DFT results

r2SCAN gives Sr5Ga2Ge in I4/mcm a logarithmic derivative of the magnetic moment with respect to volume of -0.26 and a bulk modulus of 28.1 GPa.

r2SCAN gives orthorhombic Al₂GaCa₆ in Immm, no. 71 a logarithmic derivative of the magnetic moment with respect to volume of -0.64 and a bulk modulus of 27.4 GPa.

r2SCAN predicts that Ba2Sr6Pd in Fm-3m has a logarithmic derivative of the magnetic moment with respect to volume of 2.35 and a bulk modulus of 12.4 GPa.

r2SCAN predicts that tetragonal PtPd₉V₂ in P4/mmm, no. 123 has a logarithmic derivative of the magnetic moment with respect to volume of 1.92 and a bulk modulus of 190 GPa.